Task: estimate the DFT-LDA result for monoclinic Yb3K6P5S20 [C2/c].
Answer: conventional cell volume 7061 Å³ and number of atoms in the cell 272

Task: estimate the r2SCAN meta-GGA result for cubic GaVOs2 [Fm-3m].
Answer: volume of the unit cell 217.6 Å³, number of atoms in the cell 16 and volume per atom 13.60 Å³

Q: What does optB88-vdW give for hexagonal SnCdTe2 [P-6m2]?
A: The unit cell volume (Z = 2) is 330.3 Å³ and the volume per atom is 41.29 Å³.

Q: What does SevenNet-0 (machine-learned potential) give for hexagonal tungsten disilicide?
A: The volume of the unit cell (Z = 3) is 123.0 Å³.

Q: What does PBE+U give for K2Zn2Cr2O7 [Pnn2]?
A: The unit cell volume is 456.8 Å³, the number of formula units Z is 2 and the volume per atom is 17.57 Å³.

Task: estimate the MACE-MPA-0 (machine-learned potential) result for hexagonal Au2SbTe [P-6m2].
Answer: conventional cell volume (Z = 1) 100.0 Å³

Q: What does r2SCAN meta-GGA give for tetragonal ZrMgSb [I4/mmm]?
A: The cell volume (Z = 4) is 282.0 Å³ and the volume per atom is 23.50 Å³.

Task: estimate the DFT (PBE) result for orthorhombic FeDy2C4 [Ibam].
Answer: unit cell volume 362.0 Å³ and number of formula units Z 4

Task: estimate the rev-vdW-DF2 result for monoclinic NiPt2CoSi4 [Pm].
Answer: cell volume V (8 atoms) 108.9 Å³

Q: What does r²SCAN+rVV10 give for hexagonal BeBON [P-6m2]?
A: The unit cell volume (4 atoms) is 34.96 Å³.

Task: estimate the DFT (PBEsol) result for Ta2RhCu [I4/mmm].
Answer: conventional cell volume (Z = 2) 119.5 Å³

Q: What does r2SCAN meta-GGA give for rhombohedral Ga19Sb15P4 [R3]?
A: The volume of the unit cell (hexagonal axes) is 3053 Å³ and the number of formula units Z is 3.

Q: What does PET-OMAD-S (machine-learned potential) give for tetragonal Hf4SiP [P4/mcc]?
A: The unit cell volume (Z = 2) is 213.4 Å³.

Q: What does DFT (PBEsol) give for monoclinic In3ScS6 [P21/m]?
A: The cell volume V (20 atoms) is 408.8 Å³.

Task: estimate the MACE-MPA-0 (machine-learned potential) result for triclinic SnZrGeSiO8 [P1].
Answer: unit cell volume 246.9 Å³ and number of atoms in the cell 12

Q: What does rVV10 give for rhombohedral SnBiSbTe4 [R3m]?
A: The unit cell volume (hexagonal axes, 21 atoms) is 729.8 Å³.

Task: estimate the r²SCAN+rVV10 result for NaLi2AlF6 [Pc].
Answer: unit cell volume 191.6 Å³, number of formula units Z 2 and volume per atom 9.580 Å³

Q: What does r²SCAN+rVV10 give for monoclinic Mn4Tl4KCs7Br12Cl12 [C2]?
A: The conventional cell volume is 2562 Å³ and the number of formula units Z is 2.

Q: What does MACE-MPA-0 (machine-learned potential) give for orthorhombic NbVO4 [Pmma]?
A: The cell volume V is 224.5 Å³ and the number of atoms in the cell is 12.

Task: estimate the BLYP result for cubic Ti2CaBaO6 [Fm-3m].
Answer: unit cell volume (40 atoms) 513.1 Å³

Q: What does optB88-vdW give for hexagonal MoNbCN [P-6m2]?
A: The unit cell volume (8 atoms) is 87.31 Å³.

Task: estimate the r²SCAN+rVV10 result for rock-salt indium monotelluride.
Answer: conventional cell volume 237.2 Å³, number of atoms in the cell 8 and volume per atom 29.65 Å³

Task: estimate the r²SCAN+rVV10 result for orthorhombic AlCuNa2P2 [Ibam].
Answer: unit cell volume (24 atoms) 426.0 Å³

Task: estimate the r2SCAN meta-GGA result for BaTiO2F2 [Cc].
Answer: unit-cell volume 343.7 Å³ and number of atoms in the cell 24